Simulation summary

Mg2HgZnS4 in P3m1 by WC => unit cell volume 179.5 Å³, number of formula units Z 1, volume per atom 22.44 Å³
ilmenite-type zinc metastannate in R-3 by HSE => unit-cell volume (hexagonal axes) 344.1 Å³, number of atoms in the cell 30
Yb2GeSe4 in P21/m by r2SCAN+rVV10 => unit cell volume 347.2 Å³, number of formula units Z 2
Ni2RhAu2Zn3Ga in I4mm by r²SCAN => cell volume (Z = 2) 244.3 Å³, volume per atom 13.57 Å³
AgLiS in Pnma by GGA-PBEsol => unit-cell volume 218.7 Å³, number of atoms in the cell 12
B20 PtAl in P213 by r²SCAN => volume of the conventional unit cell 115.9 Å³, number of formula units Z 4
Rb2NaFeH6 in P-3m1 by BEEF-vdW => cell volume (Z = 1) 176.9 Å³
Tl2Pm2US6 in C2/m by r2SCAN+rVV10 => cell volume (Z = 2) 642.0 Å³